Calculated properties

## Y2CoRhO6 in P21/c
r²SCAN+U results
remark: without LO-TO splitting
highest optical phonon frequency at Γ: 647 cm⁻¹